* OsRbOCl₄ in C2/m: r2SCAN+rVV10 magnetic moment per formula unit 0.00 μB
* FeMnSe₂I in P2₁/m: r2SCAN+rVV10 net magnetic moment 0.00 μB per formula unit
* SnAcCsO₄ in I4mm: r2SCANh total spin moment per formula unit 0.00 μB
* SrGa2Sb2 in P2/m: r2SCAN total spin moment per formula unit 0.00 μB
* Ti₄SrO₉ in P4/n: HSE06 magnetic moment per formula unit 0.00 μB
* NiFeBaP₂ in F222: LDA+SOC total magnetic moment per formula unit 0.00 μB
* Al₄H₆C₃(BP₄O₁₆)(PO₄) in P2₁: HSE06 net moment per formula unit 0.00 μB
* Ag₃FeF₇ in Cmmm: OFR2 (remark: other calculations of this phase find no net moment) total spin moment 4.00 μB/formula unit
* Ir₂Sr₃O₇ in P2/c: r2SCAN magnetic moment 0.00 μB/formula unit
* MnCoS in F-43m: RPBE (remark: another spin order may be lower) magnetic moment 4.00 μB per formula unit
* Cu6TiWTe8 in F-43m: r2SCAN net magnetic moment 0.00 μB/formula unit
* AlMoGe in P3₂12: r2SCAN total magnetic moment per formula unit 0.00 Bohr magnetons
* Al₃Os₂ in I4/mmm: PBE magnetic moment 0.00 μB/formula unit
* CaSi₂Sb in P2₁/m: r2SCAN net magnetic moment 0.00 μB per formula unit
* chalcopyrite Ga₂AsP: r2SCAN net moment per formula unit 0.00 μB
* AlRbO₂ in Cmce: r2SCAN magnetic moment per formula unit 0.00 μB